{"compound": "orthorhombic hafnium titanium oxide (Hf2TiO6)", "space_group": "Pbcn", "method": "DFT-r2SCAN", "conventional cell volume [Å³]": 411.8, "number of atoms in the cell": 36}
{"compound": "monoclinic BeSi4O9", "space_group": "C2", "method": "DFT-r2SCAN", "unit cell volume [Å³]": 661.4, "number of formula units Z": 4}
{"compound": "LiAg2Al", "space_group": "Fm-3m", "method": "DFT-r2SCAN", "conventional cell volume [Å³]": 249.2, "number of atoms in the cell": 16}
{"compound": "Mo8ZnSb", "space_group": "P4mm", "method": "DFT-r2SCAN", "volume of the conventional unit cell [Å³]": 160.2, "number of formula units Z": 1}
{"compound": "Zn2AlNSe2", "space_group": "Cmc21", "method": "DFT-HSE06", "conventional cell volume (Z = 4) [Å³]": 431.6}
{"compound": "tetragonal manganese titanium oxide (MnTi3O8)", "space_group": "P-4m2", "method": "DFT-HSE06", "unit cell volume (12 atoms) [Å³]": 132.2}
{"compound": "TaNbMo2Co10Al2", "space_group": "Imm2", "method": "DFT-r2SCAN", "volume of the unit cell [Å³]": 382.0, "number of formula units Z": 2, "volume per atom [Å³]": 11.94}
{"compound": "rhombohedral Sn4Se7S", "space_group": "R3m", "method": "DFT-r2SCAN", "unit cell volume (hexagonal axes) [Å³]": 964.7, "number of atoms in the cell": 36}
{"compound": "cubic titanium niobium nitride (TiNb3N4)", "space_group": "Pm-3m", "method": "DFT-r2SCAN", "conventional cell volume (Z = 1) [Å³]": 83.68}
{"compound": "orthorhombic CaAl2Si2O7(OH)2·H2O", "space_group": "Cmcm", "method": "DFT-HSE06", "volume of the unit cell [Å³]": 677.2, "number of formula units Z": 4, "volume per atom [Å³]": 8.910}
{"compound": "monoclinic zirconium titanium nitride (ZrTi2N3)", "space_group": "C2/c", "method": "DFT-r2SCAN", "cell volume [Å³]": 250.8, "number of atoms in the cell": 24}
{"compound": "ScNbF7", "space_group": "C2/m", "method": "r2SCAN+rVV10", "cell volume V [Å³]": 478.1, "number of atoms in the cell": 36}